Calculated properties

## SnGe2Si5 in R3m
GFN1-xTB (tight binding) results
unit cell volume (hexagonal axes): 566.1 Å³
number of formula units Z: 3
volume per atom: 23.59 Å³